r2SCAN run on Mg3PtAg2 [P-3m1] finished: density = 7.85 g/cm³, energy above competing phases = 5 meV/atom, cohesive energy = 3.21 eV/atom, states at Fermi level = 0.30 per eV per atom